{"compound": "Ca2AgIn8", "space_group": "P4/mmm", "method": "r2SCAN meta-GGA", "shortest Ag–In bond length [Å]": 2.87, "shortest In–In bond length [Å]": 3.18, "shortest Ca–In bond length [Å]": 3.27}
{"compound": "Y5ZrBi6", "space_group": "C2/m", "method": "r²SCAN+rVV10", "shortest Zr–Bi bond length [Å]": 3.04, "shortest Y–Bi bond length [Å]": 3.11}
{"compound": "KBr4", "space_group": "P-1", "method": "r²SCAN+rVV10", "shortest Br–Br bond length [Å]": 2.45, "shortest K–Br bond length [Å]": 3.24}
{"compound": "Sc4Ru3Sn", "space_group": "R-3m", "method": "r2SCAN meta-GGA", "shortest Sc–Ru bond length [Å]": 2.66, "shortest Sc–Sn bond length [Å]": 2.91}
{"compound": "C8H8Br2", "space_group": "P21/c", "method": "r²SCAN+rVV10", "shortest C–H bond length [Å]": 1.08, "shortest C–C bond length [Å]": 1.39, "shortest C–Br bond length [Å]": 1.90}
{"compound": "Nb8Mn", "space_group": "I4/mmm", "method": "r2SCAN meta-GGA", "shortest Nb–Mn bond length [Å]": 2.81, "shortest Nb–Nb bond length [Å]": 2.81}
{"compound": "Na2TeCl6", "space_group": "R-3", "method": "r²SCAN+rVV10", "shortest Te–Cl bond length [Å]": 2.56, "shortest Na–Cl bond length [Å]": 2.78}
{"compound": "K2AgS8O26", "space_group": "P-1", "method": "r2SCAN meta-GGA", "shortest S–O bond length [Å]": 1.42, "shortest Ag–O bond length [Å]": 2.14, "shortest K–O bond length [Å]": 2.77}
{"compound": "CoPO4", "space_group": "C2221", "method": "r²SCAN+U", "shortest P–O bond length [Å]": 1.53, "shortest Co–O bond length [Å]": 1.85}
{"compound": "Rb3AuBi2", "space_group": "C2/c", "method": "r²SCAN+rVV10", "shortest Au–Bi bond length [Å]": 2.74, "shortest Rb–Au bond length [Å]": 3.37}
{"compound": "Sc5Nb", "space_group": "Cmmm", "method": "r2SCAN meta-GGA", "shortest Sc–Nb bond length [Å]": 3.10, "shortest Sc–Sc bond length [Å]": 3.11}
{"compound": "BaAg3Sn", "space_group": "Imma", "method": "r2SCAN meta-GGA", "shortest Ag–Sn bond length [Å]": 2.76, "shortest Ag–Ag bond length [Å]": 2.84, "shortest Ba–Ag bond length [Å]": 3.47}